With r2SCAN meta-GGA, we obtain for orthorhombic Ti2Pd3 in Cmcm, no. 63 a relative increase in electrical resistivity with temperature at 300 K of 0.35 % per K, an electrical resistivity at 77 K of 9.0 micro-ohm cm, a 8 nm wire resistivity at 300 K along the best of three axes of 64 micro-ohm cm, a current-weighted carrier mean free path ℓ (300 K) of 4.3 nm, a Drude scattering time τ at 300 K of 11 fs and an electronic contribution to the thermal conductivity at 300 K (Wiedemann–Franz law) of 15 W/(m K).
Calculations on Sc5SiS4 in I4/m with r2SCAN meta-GGA yield a relative increase in electrical resistivity with temperature at 300 K of 0.39 % per K, an electrical resistivity at 77 K of 2.4 micro-ohm cm, a 8 nm wire resistivity at 300 K along the best of three axes of 30 micro-ohm cm, a current-weighted carrier mean free path ℓ (300 K) of 6.5 nm, a Drude scattering time τ at 300 K of 9.7 fs and an electronic contribution to the thermal conductivity at 300 K (Wiedemann–Franz law) of 33 W/(m K).
Calculations on Cu2Sb in P4/nmm with PBEsol+SOC yield a relative increase in electrical resistivity with temperature at 300 K of 0.35 % per K, an electrical resistivity at 77 K of 1.8 micro-ohm cm, a 8 nm wire resistivity at 300 K along the best of three axes of 22 micro-ohm cm, a current-weighted carrier mean free path ℓ (300 K) of 13 nm, a Drude scattering time τ at 300 K of 12 fs and an electronic contribution to the thermal conductivity at 300 K (Wiedemann–Franz law) of 77 W/(m K).
With r2SCAN meta-GGA, we obtain for cubic PdAg7 in Fm-3m, no. 225 a relative increase in electrical resistivity with temperature at 300 K of 0.35 % per K, an electrical resistivity at 77 K of 0.41 micro-ohm cm, a 8 nm wire resistivity at 300 K along the best of three axes of 20 micro-ohm cm, a current-weighted carrier mean free path ℓ (300 K) of 66 nm, a Drude scattering time τ at 300 K of 50 fs and an electronic contribution to the thermal conductivity at 300 K (Wiedemann–Franz law) of 330 W/(m K).
With PBEsol+SOC, we obtain for tetragonal ScAu4 in I4/m, no. 87 a relative increase in electrical resistivity with temperature at 300 K of 0.35 % per K, an electrical resistivity at 77 K of 2.1 micro-ohm cm, a 8 nm wire resistivity at 300 K along the best of three axes of 26 micro-ohm cm, a current-weighted carrier mean free path ℓ (300 K) of 18 nm, a Drude scattering time τ at 300 K of 23 fs and an electronic contribution to the thermal conductivity at 300 K (Wiedemann–Franz law) of 68 W/(m K).